Computed values

When SrAs2 (P21/c) (temperature: 300) is calculated with PET-OMAD, anharmonic (SCPH), at 300 K, on a structure that the potential relaxed and DFT didn't, the V(300 K) from SCPH with an ML potential is 26.86 Å³/atom.